{"compound": "MgSnP14", "space_group": "Pnma", "method": "DFT (r2SCAN)", "bulk modulus divided by modulus of rigidity": 1.67, "P-wave velocity V_P [km/s]": 4.14, "transverse elastic wave velocity v_t [km/s]": 2.39, "average speed of sound [km/s]": 2.65, "θ_D [K]": 280, "amorphous limit of the lattice thermal conductivity [W m⁻¹ K⁻¹]": 0.62}